compound & symmetry & functional & result \\
\hline
SrAg$_{2}$Au$_{3}$ & Cmcm & r²SCAN & average Bader charge of Sr 1.50 e; average Bader charge of Ag 0.02 e; average Bader charge of Au -0.51 e \\
K$_{3}$BeH$_{5}$ & I4/mcm & r²SCAN & average Bader charge of K 0.80 e; average Bader charge of Be 1.61 e; average Bader charge of H -0.80 e \\
K$_{6}$P$_{6}$O$_{18}$·3H$_{2}$O & P2$_{1}$/m & r²SCAN & average Bader charge of K 0.89 e; average Bader charge of H 0.61 e; average Bader charge of P 3.85 e; average Bader charge of O -1.53 e \\
LiNb$_{2}$O$_{4}$ & Pnnm & r²SCAN & average Bader charge of Li 0.91 e; average Bader charge of Nb 2.03 e; average Bader charge of O -1.24 e \\
Ti$_{6}$Ni$_{5}$Ga & P$\bar{1}$ & r²SCAN & average Bader charge of Ti 1.26 e; average Bader charge of Ni -1.31 e; average Bader charge of Ga -0.97 e \\
La$_{3}$Al$_{3}$Sn$_{2}$ & Cmcm & r²SCAN & average Bader charge of La 1.33 e; average Bader charge of Sn -1.91 e \\
SrSiTeO$_{6}$ & P312 & r²SCAN & average Bader charge of Sr 1.72 e; average Bader charge of Si 3.31 e; average Bader charge of Te 3.43 e; average Bader charge of O -1.41 e \\
SrAuAl & P6$_{3}$/mmc & r²SCAN & average Bader charge of Sr 1.40 e; average Bader charge of Au -2.36 e; average Bader charge of Al 0.96 e \\
ZrTiSbP & P6$_{3}$mc & r²SCAN & average Bader charge of Zr 1.57 e; average Bader charge of Ti 1.40 e; average Bader charge of Sb -1.16 e; average Bader charge of P -1.82 e \\
Ca$_{5}$Cr$_{3}$O$_{12}$Cl & P6$_{3}$ & r2SCAN+U & average Bader charge of Ca 1.64 e; average Bader charge of Cr 2.09 e; average Bader charge of Cl -0.82 e; average Bader charge of O -1.14 e \\
Ba3SeS2 & C2/c & r2SCAN+rVV10 & average Bader charge of Ba 1.45 e; average Bader charge of Se -1.43 e; average Bader charge of S -1.47 e \\
Mg$_{2}$Zn$_{3}$Ge & R$\bar{3}$m & r²SCAN & average Bader charge of Mg 1.56 e; average Bader charge of Zn -0.54 e; average Bader charge of Ge -1.49 e \\
SmBi$_{2}$O$_{4}$I & P4/mmm & r²SCAN & average Bader charge of Sm 2.25 e; average Bader charge of Bi 1.83 e; average Bader charge of O -1.32 e; average Bader charge of I -0.65 e \\
monoclinic ZrMo$_{2}$O$_{8}$ & C2/c & r²SCAN & average Bader charge of Zr 2.75 e; average Bader charge of Mo 2.79 e; average Bader charge of O -1.04 e \\
EuNi$_{5}$P$_{3}$ & Cmcm & r²SCAN & average Bader charge of Eu 1.40 e; average Bader charge of Ni 0.08 e; average Bader charge of P -0.61 e \\
CaPdPtIn & F$\bar{4}$3m & r²SCAN & average Bader charge of Ca 1.35 e; average Bader charge of Pd -0.64 e; average Bader charge of Pt -1.24 e; average Bader charge of In 0.54 e \\
Nb$_{2}$MoRu & P4/mmm & r²SCAN & average Bader charge of Nb 0.89 e; average Bader charge of Mo -0.58 e; average Bader charge of Ru -1.20 e \\
C$_{20}$H$_{10}$La$_{2}$O$_{18}$ & P$\bar{1}$ & r2SCAN+rVV10 & average Bader charge of La 2.34 e; average Bader charge of H 0.43 e; average Bader charge of C 0.69 e; average Bader charge of O -1.27 e \\
Sc$_{2}$Cr$_{4}$Co$_{3}$C$_{3}$ & C2/c & r²SCAN & average Bader charge of Sc 1.63 e; average Bader charge of Cr 0.90 e; average Bader charge of Co -0.70 e; average Bader charge of C -1.59 e \\
La$_{3}$Au$_{4}$Al$_{4}$ & Immm & r²SCAN & average Bader charge of La 1.58 e; average Bader charge of Au -2.45 e; average Bader charge of Al 1.27 e \\
Rb$_{2}$InTiBr$_{6}$ & P2$_{1}$/c & r2SCAN+U+rVV10 & average Bader charge of Rb 0.86 e; average Bader charge of In 0.76 e; average Bader charge of Ti 1.80 e; average Bader charge of Br -0.71 e \\
MgIn$_{14}$Sn & Amm2 & r²SCAN & average Bader charge of Mg 1.40 e; average Bader charge of In -0.07 e; average Bader charge of Sn -0.47 e \\
FeIrAs6 & C2/m & r²SCAN & average Bader charge of Fe 0.41 e; average Bader charge of Ir -0.28 e; average Bader charge of As -0.02 e \\
Cu$_{2}$ZnO$_{4}$ & I4$_{1}$/a & r²SCAN & average Bader charge of Cu 1.35 e; average Bader charge of Zn 1.39 e; average Bader charge of O -1.02 e \\
CsAc(TeO$_{3}$)$_{2}$ & C2/c & r²SCAN & average Bader charge of Cs 0.88 e; average Bader charge of Ac 2.39 e; average Bader charge of Te 2.22 e; average Bader charge of O -1.29 e \\
Pt$_{2}$CuZn & Fm$\bar{3}$m & r²SCAN & average Bader charge of Pt -0.54 e; average Bader charge of Cu 0.38 e; average Bader charge of Zn 0.69 e \\
La$_{2}$Mg$_{3}$Rh$_{2}$ & C2/m & r²SCAN & average Bader charge of La 1.16 e; average Bader charge of Mg 1.10 e; average Bader charge of Rh -2.82 e \\
Y$_{2}$MnN$_{3}$ & Immm & r²SCAN & average Bader charge of Y 1.99 e; average Bader charge of Mn 1.25 e; average Bader charge of N -1.74 e \\
AgInGa$_{4}$Te$_{8}$ & C2 & r2SCAN+rVV10 & average Bader charge of Ag 0.11 e; average Bader charge of In 0.81 e; average Bader charge of Ga 0.68 e; average Bader charge of Te -0.45 e \\
Mg$_{2}$GaSbO$_{6}$ & R3 & r²SCAN & average Bader charge of Mg 1.76 e; average Bader charge of Ga 2.02 e; average Bader charge of Sb 3.03 e; average Bader charge of O -1.43 e \\
K$_{2}$Hf(IO$_{3}$)$_{6}$ & R$\bar{3}$ & r²SCAN & average Bader charge of K 0.90 e; average Bader charge of Hf 2.78 e; average Bader charge of I 2.72 e; average Bader charge of O -1.16 e \\
Sc4Bi2SbSe & P2/m & r2SCAN+rVV10 & average Bader charge of Sc 1.57 e; average Bader charge of Bi -1.54 e; average Bader charge of Sb -1.69 e; average Bader charge of Se -1.50 e \\